{"compound": "FeCl3 (iron chloride)", "space_group": "P312", "system": "at 300 kelvin", "method": "r2SCAN+U+rVV10", "upper cut-off frequency enclosing 50% of the integrated spectral thermal conductivity κ(ω) for 100 nm grains [cm-1]": 53, "upper cut-off frequency enclosing 90% of the integrated spectral thermal conductivity κ(ω) for 100 nm grains [cm-1]": 131}